Computed values

At the r2SCAN meta-GGA level, NbPd4Pt4 (I4/mmm) shows a wavelength (dip in reflectance) of 620 nm and a reflectance (dip in reflectance) of 63 %.
At the r2SCAN+rVV10 with HSE06 band edges level, an interstitial H atom (H_i) in V2O3(SeO3)2 (P21/c) (in the growth limit that most favours this defect) (remark: further charges may be stable) shows a formation energy with Fermi level in mid gap of -0.25 eV.